Calculated properties

Within r2SCAN+rVV10 shifted to the HSE06 gap, Cs2Cu2NpSe4 (C2/m) is found to have a theoretical E_onset − Eg of 0.33 eV, a direct absorption edge (α = 10 μm⁻¹) of 2.09 eV, a direct contribution to the absorption coefficient at 589 nm of 11 per μm and a η_max of an ideal 0.5 μm thick solar cell (direct transitions only) of 21.9 %.

GdScCCl2 (P3m1) was studied in r2SCAN+rVV10 shifted to the HSE06 gap, where its theoretical E_onset − Eg equals 0.20 eV, its direct absorption edge (α = 10 μm⁻¹) equals 1.64 eV, its direct contribution to the absorption coefficient at 589 nm equals 20 per μm and its η_max of an ideal 0.5 μm thick solar cell (direct transitions only) equals 26.2 %.

Within r2SCAN+rVV10 shifted to the HSE06 gap, KTlAg2Cl6 (R3) is found to have a theoretical E_onset − Eg of 0.22 eV, a direct absorption edge (α = 10 μm⁻¹) of 2.56 eV, a direct contribution to the absorption coefficient at 589 nm of 0.85 per μm and a η_max of an ideal 0.5 μm thick solar cell (direct transitions only) of 18.5 %.

Within r2SCAN+rVV10 shifted to the HSE06 gap, Ba2TeS (P63/mmc) is found to have a theoretical E_onset − Eg of 0.39 eV, a direct absorption edge (α = 10 μm⁻¹) of 3.20 eV, a direct contribution to the absorption coefficient at 589 nm of 0.00 per μm and a η_max of an ideal 0.5 μm thick solar cell (direct transitions only) of 7.2 %.

CrN2 (P63/mmc) was studied in r2SCAN shifted to the HSE06 gap, where its theoretical E_onset − Eg equals 0.00 eV, its direct absorption edge (α = 10 μm⁻¹) equals 1.08 eV, its direct contribution to the absorption coefficient at 589 nm equals 36 per μm and its η_max of an ideal 0.5 μm thick solar cell (direct transitions only) equals 23.9 %.

Within r2SCAN+rVV10 shifted to the HSE06 gap, Rb3Sm2ErTe6 (C2/m) (remark: 4f levels left out) is found to have a theoretical E_onset − Eg of 0.87 eV, a direct absorption edge (α = 10 μm⁻¹) of 2.88 eV, a direct contribution to the absorption coefficient at 589 nm of 0.00 per μm and a η_max of an ideal 0.5 μm thick solar cell (direct transitions only) of 4.8 %.

PaZrN3 (C2/m) was studied in r2SCAN shifted to the HSE06 gap, where its theoretical E_onset − Eg equals 0.43 eV, its direct absorption edge (α = 10 μm⁻¹) equals 2.98 eV, its direct contribution to the absorption coefficient at 589 nm equals 0.00 per μm and its η_max of an ideal 0.5 μm thick solar cell (direct transitions only) equals 8.4 %.

TlUH2Br8 (P-1) was studied in r2SCAN+rVV10 shifted to the HSE06 gap, where its theoretical E_onset − Eg equals 0.51 eV, its direct absorption edge (α = 10 μm⁻¹) equals 3.53 eV, its direct contribution to the absorption coefficient at 589 nm equals 0.00 per μm and its η_max of an ideal 0.5 μm thick solar cell (direct transitions only) equals 2.7 %.

Within r2SCAN+rVV10 shifted to the HSE06 gap, Ca3SbP (C2/m) is found to have a theoretical E_onset − Eg of 0.60 eV, a direct absorption edge (α = 10 μm⁻¹) of 2.34 eV, a direct contribution to the absorption coefficient at 589 nm of 1.7 per μm and a η_max of an ideal 0.5 μm thick solar cell (direct transitions only) of 19.2 %.

CmHPo (P-6m2) was studied in r2SCAN shifted to the HSE06 gap, where its theoretical E_onset − Eg equals 0.27 eV, its direct absorption edge (α = 10 μm⁻¹) equals 2.56 eV, its direct contribution to the absorption coefficient at 589 nm equals 0.00 per μm and its η_max of an ideal 0.5 μm thick solar cell (direct transitions only) equals 13.4 %.

Within r2SCAN shifted to the HSE06 gap, La2Ag2As3 (C2/m) is found to have a theoretical E_onset − Eg of 0.43 eV, a direct absorption edge (α = 10 μm⁻¹) of 1.21 eV, a direct contribution to the absorption coefficient at 589 nm of 31 per μm and a η_max of an ideal 0.5 μm thick solar cell (direct transitions only) of 6.6 %.

Rb2RhCl2F4 (I4/mmm) was studied in r2SCAN shifted to the HSE06 gap, where its theoretical E_onset − Eg equals 0.30 eV, its direct absorption edge (α = 10 μm⁻¹) equals 5.06 eV, its direct contribution to the absorption coefficient at 589 nm equals 0.38 per μm and its η_max of an ideal 0.5 μm thick solar cell (direct transitions only) equals 5.0 %.

Within r2SCAN+U shifted to the HSE06 gap, Mg2ZnMnO4 (I-42m) is found to have a theoretical E_onset − Eg of 0.07 eV, a direct absorption edge (α = 10 μm⁻¹) of 4.99 eV, a direct contribution to the absorption coefficient at 589 nm of 0.00 per μm and a η_max of an ideal 0.5 μm thick solar cell (direct transitions only) of 7.6 %.

Ag2Ga2GeO6 (C2/m) was studied in r2SCAN shifted to the HSE06 gap, where its theoretical E_onset − Eg equals 1.82 eV, its direct absorption edge (α = 10 μm⁻¹) equals 5.10 eV, its direct contribution to the absorption coefficient at 589 nm equals 0.00 per μm and its η_max of an ideal 0.5 μm thick solar cell (direct transitions only) equals 0.1 %.

Within r2SCAN+rVV10 shifted to the HSE06 gap, Tl2MnSnTe4 (I-42m) is found to have a theoretical E_onset − Eg of 0.41 eV, a direct absorption edge (α = 10 μm⁻¹) of 1.71 eV, a direct contribution to the absorption coefficient at 589 nm of 23 per μm and a η_max of an ideal 0.5 μm thick solar cell (direct transitions only) of 19.7 %.

Within r2SCAN shifted to the HSE06 gap, AgAuS4 (P2/c) is found to have a theoretical E_onset − Eg of 0.54 eV, a direct absorption edge (α = 10 μm⁻¹) of 1.67 eV, a direct contribution to the absorption coefficient at 589 nm of 43 per μm and a η_max of an ideal 0.5 μm thick solar cell (direct transitions only) of 17.5 %.

CsBiCuCl6 (C2) was studied in r2SCAN+rVV10 shifted to the HSE06 gap, where its theoretical E_onset − Eg equals 0.05 eV, its direct absorption edge (α = 10 μm⁻¹) equals 4.58 eV, its direct contribution to the absorption coefficient at 589 nm equals 0.00 per μm and its η_max of an ideal 0.5 μm thick solar cell (direct transitions only) equals 5.8 %.

Within r2SCAN+U shifted to the HSE06 gap, YFe2O4 (P-1) is found to have a theoretical E_onset − Eg of 0.00 eV, a direct absorption edge (α = 10 μm⁻¹) of 2.22 eV, a direct contribution to the absorption coefficient at 589 nm of 6.0 per μm and a η_max of an ideal 0.5 μm thick solar cell (direct transitions only) of 22.2 %.

Within r2SCAN+rVV10 shifted to the HSE06 gap, Ge2S3 (Pnma) is found to have a theoretical E_onset − Eg of 0.26 eV, a direct absorption edge (α = 10 μm⁻¹) of 2.46 eV, a direct contribution to the absorption coefficient at 589 nm of 4.6 per μm and a η_max of an ideal 0.5 μm thick solar cell (direct transitions only) of 23.7 %.

Within r2SCAN+rVV10 shifted to the HSE06 gap, Ba2ZnBiAs (P21/m) is found to have a theoretical E_onset − Eg of 0.29 eV, a direct absorption edge (α = 10 μm⁻¹) of 1.61 eV, a direct contribution to the absorption coefficient at 589 nm of 32 per μm and a η_max of an ideal 0.5 μm thick solar cell (direct transitions only) of 19.3 %.

C6H4CuNO2 (Fdd2) was studied in r2SCAN+rVV10 shifted to the HSE06 gap, where its theoretical E_onset − Eg equals 0.01 eV, its direct contribution to the absorption coefficient at 589 nm equals 0.00 per μm and its η_max of an ideal 0.5 μm thick solar cell (direct transitions only) equals 13.6 %.

Within r2SCAN+rVV10 shifted to the HSE06 gap, CsBiSnTe3 (P21/m) is found to have a theoretical E_onset − Eg of 0.10 eV, a direct absorption edge (α = 10 μm⁻¹) of 1.57 eV, a direct contribution to the absorption coefficient at 589 nm of 13 per μm and a η_max of an ideal 0.5 μm thick solar cell (direct transitions only) of 29.7 %.

Cu3Ta7O19 (P63/m) was studied in r2SCAN shifted to the HSE06 gap, where its theoretical E_onset − Eg equals 0.42 eV, its direct absorption edge (α = 10 μm⁻¹) equals 3.15 eV, its direct contribution to the absorption coefficient at 589 nm equals 0.00 per μm and its η_max of an ideal 0.5 μm thick solar cell (direct transitions only) equals 6.1 %.

Within r2SCAN+U shifted to the HSE06 gap, Ni2Fe3W(PO4)6 (R3) is found to have a theoretical E_onset − Eg of 0.20 eV, a direct absorption edge (α = 10 μm⁻¹) of 3.34 eV, a direct contribution to the absorption coefficient at 589 nm of 0.53 per μm and a η_max of an ideal 0.5 μm thick solar cell (direct transitions only) of 8.5 %.